{"formula": "Zn2GaAl2", "sg": "I4/mmm", "case": "spin-orbit: if heavy", "xc": "DFT-r2SCAN", "logarithmic average phonon frequency ω_log in r2SCAN, including any spin-orbit correction [meV]": 14.2, "clean-limit λL (r2SCAN, SOC-corrected where applicable) [nm]": 23, "ξ_clean (r²SCAN, incl. spin-orbit coupling correction, if any) [nm]": 559, "relative spread of the superconducting gap over the Fermi surface (r2SCAN, with any SOC correction) [%]": 56, "λ⟨ω²⟩ (r2SCAN, with any SOC correction) [meV²]": 223}